First-principles data

1. triclinic C8H7IO2Ru in P-1: rVV10 cell volume (Z = 2) 474.6 Å³
2. hexagonal scandium monoselenide (ScSe) in P-6m2: DFT (PBEsol) cell volume (2 atoms) 39.76 Å³
3. Re2Se3S in P-1: r²SCAN+rVV10 cell volume 244.8 Å³, number of atoms in the cell 12, volume per atom 20.40 Å³
4. trigonal Si3TeS2 in P3m1: vdW-DF3-opt2 cell volume (Z = 1) 122.0 Å³, volume per atom 20.34 Å³
5. cubic Sn4Ni3Ti4 in P-43m: DFT (r2SCAN) cell volume 200.6 Å³, number of atoms in the cell 11, volume per atom 18.24 Å³
6. tetragonal Ag3ScCa2 in P4/mmm: HSE12s cell volume 145.3 Å³, number of atoms in the cell 6
7. W2CoPt4Cu in P4/mmm: DFT (PBEsol) cell volume (Z = 1) 113.3 Å³
8. hexagonal PbSiC2 in P-6m2: r²SCAN+rVV10 cell volume 72.79 Å³, number of formula units Z 1
9. orthorhombic Ti2Sc6O13 in Amm2: DFT (LDA) cell volume (42 atoms) 517.0 Å³
10. cubic lithium arsenide (Li3As) in Fm-3m: DFT (PBEsol) cell volume 224.6 Å³, number of formula units Z 4
11. tetragonal ordered LuSn1.5Ge0.5 in I4_1md: DFT (r2SCAN) cell volume 569.0 Å³, number of atoms in the cell 24
12. cubic Pt6CuLiO8 in Pm-3: DFT (r2SCAN) cell volume (16 atoms) 183.2 Å³, volume per atom 11.45 Å³
13. monoclinic RuOsNa2F12 in C2: DFT (PBEsol) cell volume 473.4 Å³, number of atoms in the cell 32
14. orthorhombic C10H4F2O2Te in Pnma: r²SCAN+D3(BJ) cell volume 923.8 Å³, number of atoms in the cell 76, volume per atom 12.15 Å³
15. orthorhombic WCs3S4 in Pnma: r²SCAN+rVV10 cell volume (32 atoms) 1106 Å³
16. Zr2PCl2 in P-3m1: optB86b-vdW cell volume (5 atoms) 107.0 Å³, volume per atom 21.39 Å³